DFT results

Within DFT (r2SCAN), Cu7 P1 Se6 in P2_13 is found to have an electron density of states mass of 0.41 m_e, an effective density of conduction states at 300 K of 6.7e+18 per cm³, a distance to the next conduction band of 0.86 eV, a hole mass of 2.3 m_e, a hole density of states mass of 4.2 m_e and an effective density of valence states at 300 K of 2.2e+20 per cm³.